Al2 As5 Ga3 (I-4m2, no. 119) by GFN1-xTB (tight binding) → unit cell volume 461.3 Å³, number of formula units Z 2
Pb1 Sc2 Te4 (R-3m, no. 166) by HSE06+D3 → unit cell volume (hexagonal axes) 616.1 Å³, number of formula units Z 3, volume per atom 29.34 Å³
ordered SnS0.5Se0.5 (R-3m, no. 166) by r2SCAN meta-GGA → unit cell volume (hexagonal axes) 310.5 Å³, number of atoms in the cell 12
As1 Cu1 Ga2 S2 (I-4m2, no. 119) by DFT (PBEsol) → unit cell volume 236.6 Å³, number of formula units Z 2
F5 Fe2 Na1 (P2_1/m, no. 11) by DFT (PBE) → unit cell volume (Z = 2) 199.2 Å³
CrOs3 (Pmmn) by r2SCAN meta-GGA → unit cell volume (8 atoms) 107.5 Å³
ordered CdS0.5Se0.5 (R-3m, no. 166) by DFT (PBEsol) → unit cell volume (hexagonal axes, 12 atoms) 252.5 Å³
copper (Cu) (Fm-3m, no. 225) by DFT (PBE) → unit cell volume 47.97 Å³, number of atoms in the cell 4
ZnSnN2 (R3m) by PET-OMat-S (machine-learned potential) → unit cell volume (hexagonal axes) 168.3 Å³, number of formula units Z 3
N6 Sc1 Y5 (C2/m, no. 12) by HSE06 hybrid DFT → unit cell volume (Z = 2) 335.9 Å³
ZrAu2 (I4/mmm) by r2SCAN meta-GGA → unit cell volume 112.6 Å³, number of atoms in the cell 6
Ga5 Ge2 (Cmc2_1, no. 36) by r2SCAN meta-GGA → unit cell volume 1291 Å³, number of formula units Z 8, volume per atom 23.06 Å³